First-principles data

HfSe2Cl12 (space group Fdd2) | r2SCAN+rVV10 | mean Bader charge (Hf) 2.49 e | mean Bader charge (Se) 1.34 e | mean Bader charge (Cl) -0.43 e